[r2SCAN+rVV10] C12H8MnN8 in P21: single-crystal elastic constant C11 = 26.9 GPa, single-crystal elastic constant C12 = 18.0 GPa, single-crystal elastic constant C13 = 7.9 GPa, single-crystal elastic constant C22 = 31.2 GPa, single-crystal elastic constant C23 = 7.2 GPa, single-crystal elastic constant C33 = 32.9 GPa
[r2SCAN] NbO2 in C2: single-crystal elastic constant C44 = 48.7 GPa, single-crystal elastic constant C55 = 83.4 GPa, single-crystal elastic constant C66 = 54.5 GPa, single-crystal elastic constant C15 = 12.6 GPa, single-crystal elastic constant C25 = -23.2 GPa, single-crystal elastic constant C35 = 31.9 GPa